crystal, space group, method, κC/(κP + κC) at T = 300 K (r2SCAN+U phonon BTE) [%], average frequency-normalised phonon broadening at 300 K from r2SCAN+U Boltzmann transport calculations [%]
BaTbCuO2(BO3), P4bm, Boltzmann equation in r2SCAN+U, 11.19, 3.14